LiSrBO3 (space group P21/c) was studied in vdW-DF3-opt2, where its unit cell volume (Z = 4) equals 279.6 Å³.
Zr3Sc3Ru2Pd4 (space group I4/mmm) was studied in hybrid DFT (HSE06), where its unit cell volume (Z = 2) equals 426.3 Å³ and its volume per atom equals 17.76 Å³.
hcp hafnium metal (space group P63/mmc) was studied in DFT-PBEsol, where its unit cell volume equals 43.26 Å³ and its number of atoms in the cell equals 2.
Rh2B (space group P42/mnm) was studied in hybrid DFT (HSE06), where its unit cell volume equals 72.48 Å³ and its number of atoms in the cell equals 6.
Within DFT-PBEsol, zinc-blende indium mononitride is found to have a unit cell volume (Z = 4) of 124.2 Å³.
Within DFT-PBEsol, AuPdSn2 (space group P-31m) is found to have a unit cell volume of 250.7 Å³ and a number of formula units Z of 3.
Within DFT-PBEsol, CsK2TlCl4 (space group P2/m) is found to have a unit cell volume (Z = 1) of 266.2 Å³.
W2TaNbC4 (space group Pmmm) was studied in PET-OMAD-S (machine-learned potential), where its unit cell volume (8 atoms) equals 85.01 Å³.